First-principles data

Q: What does r²SCAN+rVV10 give for a vertical bismuth tellurobromide/phosphorene heterostructure of monolayers (remark: unreliable, as it has next to no gap)?
A: The E_bind is 12.84 meV/Å^2 and the interlayer separation is 3.431 Å.

Task: estimate the r²SCAN+rVV10 result for rhombohedral I6 In1 Li1 Na2 (space group R3).
Answer: principal component of the electric field gradient at the lithium site 0.009 ×10²¹ V/m², asymmetry parameter of the electric field gradient at Li 0.00, Li quadrupolar coupling constant CQ (absolute value) 0.0085 MHz, frequency of the uppermost Li NQR line 0.0042 MHz, principal component of the electric field gradient at the indium site -0.35 ×10²¹ V/m² and asymmetry parameter of the electric field gradient at In 0.00

Task: estimate the HSE06 hybrid DFT result for tetragonal Cu4 Te4 Zr1 (space group I-42m).
Answer: calculated direct band gap 2.18 eV, calculated fundamental gap including spin–orbit effects 1.84 eV and calculated smallest direct gap including spin–orbit coupling (SOC) 2.08 eV

Task: estimate the r2SCAN meta-GGA result for orthorhombic Hf1 N1 Zr2 (space group Cmc2_1).
Answer: average imaginary part of the interband relative permittivity (800–2500 nm) 30

Task: estimate the r2SCAN meta-GGA result for tetragonal B1 Fe1 (space group I4_1/amd).
Answer: principal component of the electric field gradient at the iron site -2.02 ×10²¹ V/m², asymmetry parameter of the electric field gradient at Fe 0.09, principal component of the electric field gradient at the boron site 0.40 ×10²¹ V/m², asymmetry parameter of the electric field gradient at B 0.82, B quadrupolar coupling constant CQ (absolute value) 0.390 MHz and frequency of the uppermost B NQR line 0.216 MHz

Task: estimate the r²SCAN+rVV10 result for tetragonal Ba1 Sn2 Te4 (space group I422).
Answer: ε2 at 3 eV excluding the intraband (Drude) term 5.7 and ε2 at 5 eV excluding the intraband (Drude) term 11

Task: estimate the r2SCAN meta-GGA result for tetragonal ordered Pd3Ga0.75Al0.25 (space group P4/mmm).
Answer: mean Bader basin volume V_Bader of Pd 15.9 Å3, mean Bader basin volume V_Bader of Ga 11.9 Å3 and mean Bader basin volume V_Bader of Al 7.0 Å3

Q: What does HSE06+SOC give for HfSiTe (space group P4/nmm)?
A: The intrinsic carrier concentration at room temperature is 8.8e+20 per cm³, the intrinsic carrier concentration at 600 K is 9.1e+20 per cm³ and the intrinsic carrier concentration at 900 K is 9.5e+20 per cm³.